Computed values

Formula & Symmetry & Functional & Result \\
\hline
KNaCaO₂ & P-3m1, no. 164 & r2SCAN+rVV10 & energy cost of exfoliation per unit area (ΔE_exf) 8.5 meV Å⁻² \\
Ba₃Sr₂Au₄Zn₂ & P-3m1, no. 164 & r2SCAN+rVV10 & energy cost of exfoliation per unit area (ΔE_exf) 40.2 meV Å⁻²; exfoliation energy E_exf 67 meV per atom; monolayer DOS at EF 0.84 per eV per atom; single-layer work function Φ 2.83 eV; monolayer thickness t (top to bottom atomic plane) 16.07 Å \\
YSnOSe₂ & P4/nmm, no. 129 & r2SCAN+rVV10 & energy cost of exfoliation per unit area (ΔE_exf) 24.0 meV Å⁻²; exfoliation energy E_exf 36 meV per atom; monolayer DOS at EF 0.11 per eV per atom; single-layer work function Φ 5.11 eV; monolayer thickness t (top to bottom atomic plane) 11.92 Å \\
La₃N₂ & P-3m1, no. 164 & r2SCAN+D4 & energy cost of exfoliation per unit area (ΔE_exf) 85.0 meV Å⁻²; non-dispersion part of the exfoliation energy 76.41 meV Å⁻² \\